First-principles data

MgZn3O4 (Pmn21), (010) surface, ending in Zn2O2 over MgZnO2, from the bulk band edges by r²SCAN => surface electron affinity 4.48 eV
(010)-oriented Ga2InCl7 surface (Pna21, #33), top layer Cl, then half a layer of Cl and Cl, from the bulk band edges by HSE => surface electron affinity 2.77 eV